Calculated properties

* Cu2Se4SiZn (I-42m, tetragonal): DFT-r2SCAN constant-volume heat capacity (Cv, 50 K) 64.0 J/(mol K), constant-volume heat capacity (Cv, 100 K) 125.6 J/(mol K), constant-volume heat capacity (Cv, 200 K) 172.0 J/(mol K), constant-volume heat capacity (Cv, 298 K) 185.6 J/(mol K), constant-volume heat capacity (Cv, 600 K) 196.0 J/(mol K), constant-volume heat capacity (Cv, 1000 K) 198.4 J/(mol K)
* Mo4N6VZr (R3, rhombohedral): PBEsol+DMFT Sommerfeld constant 20.78 mJ/(mol K²)
* AlO3Sm perovskite: DFT-r2SCAN S_vib(50 K) 5.0 J/(mol K), S_vib(100 K) 19.0 J/(mol K), S_vib(200 K) 53.0 J/(mol K), S_vib(298 K) 85.0 J/(mol K), S_vib(600 K) 158.0 J/(mol K), S_vib(1000 K) 218.0 J/(mol K)
* wurtz-stannite CdLi2S4Si: DFT-r2SCAN constant-volume heat capacity (Cv, 50 K) 38.4 J/(mol K), constant-volume heat capacity (Cv, 100 K) 84.0 J/(mol K), constant-volume heat capacity (Cv, 200 K) 144.0 J/(mol K), constant-volume heat capacity (Cv, 298 K) 169.6 J/(mol K), constant-volume heat capacity (Cv, 600 K) 191.2 J/(mol K), constant-volume heat capacity (Cv, 1000 K) 196.0 J/(mol K)
* MnP-type AsMo: PBEsol+DMFT Sommerfeld constant 2.930 mJ/(mol K²)
* V12AuGa3 (Pmmm): DFT-r2SCAN energy above the convex hull 20 meV/atom, cohesive energy per atom 4.47 eV per atom, density of states at the Fermi energy 0.95 per eV per atom, bare linear specific-heat coefficient γb 35.8 mJ/(mol K²), ρ_calc 7.54 g/cm³, ΔEf with SOC -0.229 eV per atom
* alpha-OSn: r2SCAN+rVV10 S_vib(50 K) 6.4 J/(mol K), S_vib(100 K) 18.0 J/(mol K), S_vib(200 K) 39.0 J/(mol K), S_vib(298 K) 55.2 J/(mol K), S_vib(600 K) 87.4 J/(mol K), S_vib(1000 K) 112.2 J/(mol K) [experimental value: standard entropy 13.5 cal/(mol K) (single crystal, 298 K)]
* CaNi4Zn8 (I4/mmm, tetragonal): DFT-r2SCAN energy above the convex hull 9 meV/atom, cohesive energy per atom 2.77 eV per atom, density of states at the Fermi energy 0.42 per eV per atom, bare linear specific-heat coefficient γb 12.9 mJ/(mol K²), ρ_calc 7.37 g/cm³
* TiMoPt2 (Cmcm): r2SCAN, harmonic, at constant volume molar heat capacity at constant volume at 298 K (harmonic, r²SCAN) 94.0 J/(mol K)
* CrB-type SiY (Cmcm, orthorhombic): DFT-r2SCAN constant-volume heat capacity (Cv, 50 K) 8.8 J/(mol K), constant-volume heat capacity (Cv, 100 K) 25.8 J/(mol K), constant-volume heat capacity (Cv, 200 K) 41.0 J/(mol K), constant-volume heat capacity (Cv, 298 K) 45.4 J/(mol K), constant-volume heat capacity (Cv, 600 K) 48.8 J/(mol K), constant-volume heat capacity (Cv, 1000 K) 49.4 J/(mol K)
* K2Mn(SO4)2·2H2O (P-1, triclinic): r2SCAN+U constant-volume heat capacity (Cv, 50 K) 70 J/(mol K), constant-volume heat capacity (Cv, 100 K) 150 J/(mol K), constant-volume heat capacity (Cv, 200 K) 236 J/(mol K), constant-volume heat capacity (Cv, 298 K) 291 J/(mol K), constant-volume heat capacity (Cv, 600 K) 376 J/(mol K), constant-volume heat capacity (Cv, 1000 K) 418 J/(mol K)
* NbO2 (C2, monoclinic): DFT-r2SCAN energy above the convex hull 102 meV/atom, cohesive energy per atom 6.73 eV per atom, density of states at the Fermi energy 0.12 per eV per atom, bare linear specific-heat coefficient γb 0.84 mJ/(mol K²), ρ_calc 5.36 g/cm³ [experimental value: NbO2 (I41/a): density 5.9 g/cm³ (single crystal, 293 K); NbO2 (tetragonal, I41/a): cohesive energy 6.9272 eV per atom (0 K)]
* Co5Cu (P-62m, hexagonal): PBEsol+DMFT Sommerfeld constant 105.78 mJ/(mol K²)
* Mg2O4Ta (Pnnm, orthorhombic): PET-MAD, harmonic, on a structure that the potential relaxed and DFT didn't MLIP ratio of the top to the bottom of the first phonon gap (1 if gapless) 1.02, EZP (ML potential) 69.8 meV/atom, vibrational entropy at 298 K by a learned potential 119.0 J/(mol K)
* Fe2IrPd2Pt2 (C2/m): DFT-r2SCAN energy above the convex hull 93 meV/atom, cohesive energy per atom 5.28 eV per atom, density of states at the Fermi energy 0.65 per eV per atom, bare linear specific-heat coefficient γb 10.78 mJ/(mol K²), ρ_calc 14.98 g/cm³, ΔEf with SOC -0.124 eV per atom
* Ni3Se2 (Cmcm, orthorhombic), at the lattice parameters of Ni3Te2: PBEsol+DMFT Sommerfeld constant 26.290 mJ/(mol K²)
* AgMnSe2 (R3m, rhombohedral): DFT-r2SCAN energy above the convex hull 30 meV/atom, cohesive energy per atom 3.30 eV per atom, density of states at the Fermi energy 0.40 per eV per atom, bare linear specific-heat coefficient γb 3.76 mJ/(mol K²), ρ_calc 6.10 g/cm³
* amorphous GeSbTe (atomic ratio Ge:Sb:Te = 31:11:58): r2SCAN+rVV10 (remark: a learned potential made the glass) vibrational entropy at 300 K 5.70 k_B per atom, vibrational zero-point energy 19.3 meV/atom
* CaF5Fe (P21/c, monoclinic): r2SCAN+U S_vib(50 K) 14.0 J/(mol K), S_vib(100 K) 49.0 J/(mol K), S_vib(200 K) 119.7 J/(mol K), S_vib(298 K) 174.3 J/(mol K), S_vib(600 K) 285.6 J/(mol K), S_vib(1000 K) 372.4 J/(mol K)
* Cu3O12Rh4Sr (Im-3, cubic): DFT-r2SCAN energy above the convex hull 2 meV/atom, cohesive energy per atom 4.60 eV per atom, density of states at the Fermi energy 0.51 per eV per atom, bare linear specific-heat coefficient γb 24.0 mJ/(mol K²), ρ_calc 7.18 g/cm³
* BiInSe2 (R3m, rhombohedral): DFT-r2SCAN lowest optical-branch frequency at the BZ center (negative for an imaginary mode) 46.90 1/cm, average linear thermal expansion coefficient at 300 K 10.24 ppm/K, Grüneisen coefficient at a temperature of 300 K 0.508, constant-pressure heat capacity (Cp) at 300 K 98.60 J/(mol K), entropy at 298.15 K 200.20 J/(mol K)
* K(HF)(H2PO4) (P21/c): DFT-r2SCAN constant-volume heat capacity (Cv, 50 K) 40 J/(mol K), constant-volume heat capacity (Cv, 100 K) 74 J/(mol K), constant-volume heat capacity (Cv, 200 K) 110 J/(mol K), constant-volume heat capacity (Cv, 298 K) 136 J/(mol K), constant-volume heat capacity (Cv, 600 K) 187 J/(mol K), constant-volume heat capacity (Cv, 1000 K) 216 J/(mol K)
* amorphous B–Ca–O (27.2 at.% B, 16 at.% Ca and 56.8 at.% O): r2SCAN+rVV10 (remark: a learned potential made the glass) vibrational entropy at 300 K 1.85 k_B per atom, vibrational zero-point energy 106 meV/atom
* Mg4NiRh3 (R-3m, rhombohedral): DFT-r2SCAN energy above the convex hull 9 meV/atom, cohesive energy per atom 3.87 eV per atom, density of states at the Fermi energy 0.45 per eV per atom, bare linear specific-heat coefficient γb 8.56 mJ/(mol K²), ρ_calc 6.66 g/cm³